Computed values

According to HSEsol, TaRuAl in Imma has a unit-cell volume of 178.1 Å³ and a number of formula units Z of 4.
At the r2SCAN meta-GGA level, Ca₃V₂H₄Si₂O₈ in I4₁/acd shows a unit cell volume of 1746 Å³ and a number of formula units Z of 8.
According to r2SCAN meta-GGA, AuAsTe in C2/m has a volume of the conventional unit cell of 308.4 Å³ and a number of formula units Z of 4.
At the optB88-vdW level, NiAs-type BaO shows a cell volume V of 83.79 Å³, a number of formula units Z of 2 and a volume per atom of 20.95 Å³.
At the r2SCAN meta-GGA level, HfMo₂Mn in P1 shows a volume of the conventional unit cell of 1248 Å³ and a number of atoms in the cell of 72.
According to DFT (PBEsol), PtCu3 in Pmm2 has a cell volume (Z = 1) of 50.17 Å³ and a volume per atom of 12.54 Å³.
According to r2SCAN meta-GGA, SrMg₂Ir in Cmcm has a unit-cell volume (Z = 4) of 387.0 Å³ and a volume per atom of 24.19 Å³.
According to r2SCAN meta-GGA, CaCuS₂ in P4/mmm has a volume of the unit cell of 79.48 Å³, a number of atoms in the cell of 4 and a volume per atom of 19.87 Å³.
According to HSE06 hybrid DFT, B1 YC has a unit-cell volume of 130.8 Å³ and a number of atoms in the cell of 8.
At the r2SCAN meta-GGA level, Si₇C in P4̄3m shows a conventional cell volume (8 atoms) of 138.4 Å³ and a volume per atom of 17.30 Å³.
At the HSE06 hybrid DFT level, KInTe₂ in I4/mcm shows a cell volume (Z = 4) of 567.0 Å³ and a volume per atom of 35.44 Å³.
At the r2SCAN meta-GGA level, GeTcO₄ in Cmcm shows a conventional cell volume of 284.4 Å³ and a number of formula units Z of 4.
At the r2SCAN meta-GGA level, PaPt₂In in Amm2 shows a unit-cell volume of 165.0 Å³ and a number of atoms in the cell of 8.
At the BEEF-vdW level, SrAuP in P6̄m2 shows a unit cell volume of 216.3 Å³, a number of formula units Z of 3 and a volume per atom of 24.04 Å³.
At the DFT-LDA level, GaAlPAs in Pmm2 shows a cell volume (4 atoms) of 84.29 Å³.
According to DFT (PBE), CuSn2 in I4/mmm has a unit-cell volume (Z = 2) of 133.0 Å³.
According to HSE06 hybrid DFT, Nd₂O₃ in R3̄c has a volume of the conventional unit cell (hexagonal axes) of 498.9 Å³, a number of formula units Z of 6 and a volume per atom of 16.63 Å³.
According to MACE-MPA-0 (machine-learned potential), Ta₃Mn₂Ni in Cmmm has a cell volume V (12 atoms) of 171.4 Å³.
At the DFT (PBE) level, zinc-blende GeC in F-43m shows a unit-cell volume of 98.38 Å³, a number of atoms in the cell of 8 and a volume per atom of 12.30 Å³.
At the DFT (PBEsol) level, Ba₂ScAuSe₆ in Fm3̄m shows a cell volume of 1074 Å³ and a number of formula units Z of 4.
At the DFT (PBEsol) level, AuCuPb₄Sn₄ in C2 shows a volume of the unit cell (Z = 2) of 514.5 Å³.
According to PET-OMat-S (machine-learned potential), TaVS₅ in I4mm has a unit cell volume (14 atoms) of 450.0 Å³.
At the r2SCAN meta-GGA level, Li₂NaInCl₆ in R3 shows a cell volume V (hexagonal axes, 30 atoms) of 661.8 Å³ and a volume per atom of 22.06 Å³.
At the HSE06+D3 level, TlCl₃ in C2/m shows a unit cell volume of 465.1 Å³ and a number of atoms in the cell of 16.
At the r2SCAN meta-GGA level, YAg₂Tl in Fm3̄m shows a unit-cell volume (Z = 4) of 343.7 Å³.
According to SevenNet-0 (machine-learned potential), Co₂Zn₂Ge in P3̄m1 has a cell volume (5 atoms) of 68.84 Å³ and a volume per atom of 13.77 Å³.
According to DFT (PBEsol), β-Mg₂Si has a volume of the unit cell of 252.8 Å³, a number of atoms in the cell of 12 and a volume per atom of 21.06 Å³.
At the r2SCAN meta-GGA level, Zr6Si in Cmme shows a unit cell volume of 610.1 Å³ and a number of atoms in the cell of 28.
According to HSE06 hybrid DFT, HfTiNbN3 in I4mm has a volume of the conventional unit cell (12 atoms) of 127.4 Å³.
According to r2SCAN meta-GGA, CaCuScS₃ in Pnma has a unit cell volume (Z = 4) of 455.8 Å³ and a volume per atom of 18.99 Å³.
According to optB86b-vdW, SbTe₂ in P3̄m1 has a unit cell volume of 95.19 Å³ and a number of formula units Z of 1.
At the r2SCAN meta-GGA level, Hf₃Fe₂Ni in I4/mmm shows a volume of the unit cell (Z = 4) of 369.9 Å³ and a volume per atom of 15.41 Å³.